We ran DFT-r2SCAN on the (010) surface of LaP5 [P2_1/m] (outermost layer P, subsurface half a layer of P, half a layer of P, P and La2P2) and found that its bulk CBM minus lowest unoccupied surface-state energy is 0.10 eV and its mean tensile surface stress (τ_11 + τ_22)/2 is 2.0 N/m.